compound & space group & theory & result \\
\hline
Hf2VNbN4 & P-6m2, no. 187 & PET-MAD-S 1.6 (machine-learned potential) & cell volume V (8 atoms) 84.35 Å³; volume per atom 10.54 Å³ \\
tetragonal Ba-122 & - & SevenNet-l3i5 (machine-learned potential) & cell volume V (Z = 2) 200.7 Å³ \\